Computed values

formula	space group	case	method	result
MnAl2Si	P63/mmc	Zn substituting for Al, 1 in 16	DFT-LDA	density of states within about 0.4 eV of the Fermi energy 0.491 states/eV per atom
Au2SnIn	Fm-3m	-	GGA-PBEsol	density of states within about 0.2 eV of the Fermi energy 0.434 states/eV per atom; mean carrier speed at the Fermi energy 12.52 10⁵ m/s; directionally averaged bare plasma frequency 9.438 eV; direction-averaged resistivity scaling figure of merit (ρ$_{0λ}$) 7.248 10⁻¹⁶ Ω m²; C11 84.62 GPa; C12 90.90 GPa
BeCdSn$_{2}$As$_{4}$	#82	CB electrons	HSE06 + spin-orbit coupling	largest ratio of power factor to scattering time at 300 K 4.0 ×10¹⁰ W/(m K² s); largest ratio of power factor to scattering time at 600 K 15 ×10¹⁰ W/(m K² s); largest ratio of power factor to scattering time at 900 K 37 ×10¹⁰ W/(m K² s)
CoP$_{4}$O$_{12}$	#2	-	r2SCAN+U	ΔE$_{hull}$ 84 meV per atom; theoretical density 2.72 g/cm3